Formula, Space group, Theory, Bulk modulus K [GPa]
Cu2TlS2, I4/mmm, r2SCAN+rVV10, 52
Ni2Au3Ba, P6/mmm, PET-OMat-S (machine-learned potential), 93